Computed values

At the r2SCAN+rVV10 level, monoclinic aluminum orthotantalate (AlTaO₄) in P2/c (partner: Ni(111)) shows a work of adhesion to Ni(111) by r2SCAN+rVV10 of 1.37 J/m².